First-principles data

Formula & Space group & Method & Remark & Result \\
\hline
KSmPdO3 & C2/m & DFT (r2SCAN) & - & electronic contribution to the dielectric constant 5.11; ε$_{ionic}$ 8.00; refractive index n 2.26; n$_{max}$ − n$_{min}$ 0.536; reflectance in the transparent region below the gap 0.149; electronic polarisability 12.6 Å³ per formula unit \\
orthorhombic nickel selenate & Cmcm, #63 & r2SCAN+U and HSE06 & - & electronic contribution to the dielectric constant 3.37; ε$_{ionic}$ 3.32; refractive index n 1.84; n$_{max}$ − n$_{min}$ 0.044; reflectance in the transparent region below the gap 0.087; electronic polarisability 7.40 Å³ per formula unit \\
monoclinic SnW(PO$_4$)$_2$ & C2/m, #12 & r2SCAN+U and HSE06 & has imaginary modes & electronic contribution to the dielectric constant 3.59; refractive index n 1.89; n$_{max}$ − n$_{min}$ 0.086; reflectance in the transparent region below the gap 0.095; electronic polarisability 17.7 Å³ per formula unit; largest ω$_{LO}$ among the polar modes 1173 cm⁻¹ \\
tetragonal MgMn$_3$Te$_4$ & P$\bar{4}$m2, #115 & hybrid DFT (HSE06) & - & electronic contribution to the dielectric constant 5.78; refractive index n 2.40; n$_{max}$ − n$_{min}$ 0.016; reflectance in the transparent region below the gap 0.170; electronic polarisability 37.0 Å³ per formula unit \\
K3VS4 & Pnma & hybrid DFT (HSE06) & - & electronic contribution to the dielectric constant 3.85; refractive index n 1.96; n$_{max}$ − n$_{min}$ 0.046; reflectance in the transparent region below the gap 0.105; electronic polarisability 25.0 Å³ per formula unit \\
monoclinic Li$_2$Cu$_2$PaTe$_4$ & C2/m, #12 & r2SCAN+rVV10 shifted to the HSE06 gap & - & electronic contribution to the dielectric constant 12.3; optical absorption coefficient for vertical transitions at a wavelength of 589 nm 16 per μm \\
orthorhombic BaMgS$_2$ & Pnma, #62 & r2SCAN and r2SCAN+rVV10 & - & electronic contribution to the dielectric constant 4.40; ε$_{ionic}$ 6.65; refractive index n 2.10; n$_{max}$ − n$_{min}$ 0.022; reflectance in the transparent region below the gap 0.126; electronic polarisability 13.2 Å³ per formula unit \\
monoclinic Ba$_2$SrCaS$_4$ & P2/m, #10 & r2SCAN and r2SCAN+rVV10 & - & electronic contribution to the dielectric constant 4.49; ε$_{ionic}$ 7.56; refractive index n 2.12; n$_{max}$ − n$_{min}$ 0.010; reflectance in the transparent region below the gap 0.129; electronic polarisability 29.5 Å³ per formula unit \\